Computed values

* Sr₃FeRuO₇ (#107): r²SCAN+U cell volume 316.1 Å³, number of formula units Z 2
* KCaBr3 (Cmcm): DFT-r2SCAN cell volume V (20 atoms) 647.4 Å³
* τ-MnAl (#123): BEEF-vdW volume of the unit cell 26.48 Å³, number of formula units Z 1, volume per atom 13.24 Å³
* Y2AlGe (Amm2): DFT-r2SCAN unit-cell volume (8 atoms) 190.5 Å³
* Y₂LaSi₆ (#191): DFT-PBEsol cell volume V 174.2 Å³, number of atoms in the cell 9
* Sr₅CdO₆ (#12): mBEEF unit-cell volume (Z = 2) 403.0 Å³
* Pb₇Se₃Te₄ (#166): DFT-r2SCAN conventional cell volume (hexagonal axes, Z = 3) 1364 Å³, volume per atom 32.47 Å³
* La₂SbO₅ (#14): r²SCAN+rVV10 unit cell volume (64 atoms) 980.5 Å³
* HfO₂ (#62): DFT-r2SCAN volume of the unit cell 168.7 Å³, number of atoms in the cell 12, volume per atom 14.06 Å³
* NiAg₂Cu₃ (#10): TM (remark: doubtful: the cell isn't fully relaxed) cell volume V (6 atoms) 77.85 Å³, volume per atom 12.98 Å³
* ordered SnS₀.₂₅Se₀.₇₅ (#123): DFT (LDA) volume of the conventional unit cell (8 atoms) 198.3 Å³
* BaIr₂P₂ (#139): r²SCAN+rVV10 volume of the unit cell 197.2 Å³, number of atoms in the cell 10
* FeNiPd7 (Fmm2): EAM (force field) volume of the conventional unit cell 507.0 Å³, number of formula units Z 4
* Sn3Ge3Cl16 (P1): rVV10 volume of the conventional unit cell (22 atoms) 572.4 Å³
* V₄LiCuC₂ (#187): PET-MAD-S 1.6 (machine-learned potential) unit cell volume 95.52 Å³, number of atoms in the cell 8
* LaEr₃O₃N₂ (#63): DFT-PBE volume of the unit cell (Z = 4) 529.6 Å³
* In₆GaAlN₈ (#156): GFN1-xTB (tight binding) unit cell volume 255.9 Å³, number of formula units Z 1
* Sr₃CuAg₂As₃ (#155): PET-OMat-S (machine-learned potential) conventional cell volume (hexagonal axes) 673.7 Å³, number of atoms in the cell 27
* RbKRhF6 (P3m1): DFT-r2SCAN volume of the unit cell 138.1 Å³, number of atoms in the cell 9
* ScCo₂ZnGe₂ (#164): MACE-MPA-0 (machine-learned potential) cell volume V 88.49 Å³, number of atoms in the cell 6
* ordered In₀.₇₅Ga₀.₂₅Bi (#215): r²SCAN+rVV10 cell volume (8 atoms) 259.3 Å³
* Ca2CdZn2Te5 (I-4m2): DFT-r2SCAN unit-cell volume 711.8 Å³, number of atoms in the cell 20, volume per atom 35.59 Å³
* C₁₂H₁₂CoN₄O₄ (#15): r²SCAN+rVV10 unit cell volume 1267 Å³, number of atoms in the cell 132
* MgO (#136): PET-OMat-S (machine-learned potential) conventional cell volume 102.2 Å³, number of atoms in the cell 8
* Ca₄GeTe₅ (#79): DFT-r2SCAN conventional cell volume 635.4 Å³, number of atoms in the cell 20
* TiRh2NiB (P4/mmm): r²SCAN+rVV10 volume of the conventional unit cell (Z = 1) 62.25 Å³
* RuAs (Pnma): r²SCAN+rVV10 unit cell volume (Z = 4) 120.6 Å³
* spinel Cd₂SiO₄: DFT-r2SCAN unit-cell volume (Z = 8) 656.9 Å³
* Ni₂PdAs (#63): DFT-r2SCAN unit cell volume (Z = 4) 206.4 Å³
* HfSiO₄ (#109): MACE-MPA-0+D3(BJ) (machine-learned potential) cell volume V (Z = 4) 243.1 Å³
* SrCa₂LaRu (#123): DFT (LDA) volume of the unit cell 165.3 Å³, number of atoms in the cell 5
* KLaS₄ (#125): DFT-r2SCAN cell volume V (12 atoms) 303.8 Å³